Simulation summary

Task: estimate the r2SCAN meta-GGA result for the (001) face of Y5Au2Si2 [Cmce].
Answer: vacuum work function 2.98 eV

Task: estimate the r2SCAN meta-GGA result for the (10-1) surface of beta-Ca2SiO4 [P21/c] (ending in 2 O over O).
Answer: E_CBM − ESS (lowest unoccupied surface state) 1.01 eV and directionally averaged tensile surface stress -0.2 N/m

Task: estimate the PET-OMat-S (machine-learned potential) result for W6GeSi2 [P-62m].
Answer: arithmetic mean of the Voigt and Reuss shear moduli 56.89 GPa, modulus of elasticity (Hill average) 158.5 GPa, elastic tensor component C11 298.6 GPa, elastic tensor component C12 218.8 GPa, elastic tensor component C13 221.7 GPa and elastic tensor component C33 298.0 GPa

Task: estimate the r2SCAN meta-GGA result for SrCa5O6 [C2/m] (-1% biaxial strain in the (001) plane).
Answer: a-axis lattice constant 5.894 angstrom, unit-cell edge length b 10.21 angstrom, c-axis lattice parameter 5.974 angstrom, mass per unit volume 3.756 g/cm3, mean NN distance 2.368 angstrom and shortest bond length from Sr to its first coordination sphere 2.483 angstrom

Task: estimate the r2SCAN meta-GGA result for V4Ru3Pt2 [C2/m].
Answer: mass per unit volume 12 g/cm3

Q: What does r2SCAN meta-GGA give for CaPt2Al2 [P4/nmm]?
A: The modulus of rigidity (G) is 31.2 GPa, the E-modulus is 86.1 GPa, the Poisson ratio (ν) is 0.38, the mass per unit volume is 8.71 g/cm3, the bulk modulus is 117 GPa and the elastic anisotropy (universal index) is 1.0.

Task: estimate the r2SCAN meta-GGA result for anatase hafnium oxide [I41/amd] (at 300 K).
Answer: κL along a in a single 100 nm grain 14 W/(m·K), single-grain lattice thermal conductivity κl (b axis, 100 nm grain) 14 W/(m·K) and lattice contribution to the thermal conductivity along c within one grain of size 100 nm 5.7 W/(m·K)

Q: What does r2SCAN meta-GGA give for Sc4Pt2Ga [R-3m]?
A: The elastic tensor component C11 is 158 GPa, the elastic tensor component C12 is 96.5 GPa, the elastic tensor component C13 is 77.3 GPa, the elastic tensor component C33 is 153 GPa, the elastic tensor component C44 is 49.6 GPa and the elastic tensor component C14 is -0.2 GPa.